Calculated properties

[r²SCAN+U] MgFeIrO6 (P-31c), at 600 K: 50% thermal conductivity accumulation frequency = 66 1/cm, 90% thermal conductivity accumulation frequency = 238 1/cm